trigonal Zn$_4$Ta$_2$O$_9$ [P$\bar{3}$c1], temperature: 300, mass of: Zn, mass: 24.3
functional: Boltzmann equation in r²SCAN, with Zn's mass set to 24.3
share of the lattice thermal conductivity that is tunnelling between modes at 300 K by the Boltzmann equation in r2SCAN, with one element's mass changed: 23.69 %
share of the heat-carrying phonons' scattering that is by four-phonon collisions at 300 K by the Boltzmann equation in r2SCAN, with one element's mass changed: 11.7 %
free path beyond which half of the heat is carried at 300 K by the Boltzmann equation in r2SCAN, with one element's mass changed: 24.9 nm
lattice thermal conductivity along a at 300 K by the Boltzmann equation in r2SCAN, with one element's mass changed: 3.18 W/(m K)
lattice thermal conductivity along b at 300 K by the Boltzmann equation in r2SCAN, with one element's mass changed: 3.18 W/(m K)
lattice thermal conductivity along c at 300 K by the Boltzmann equation in r2SCAN, with one element's mass changed: 3.78 W/(m K)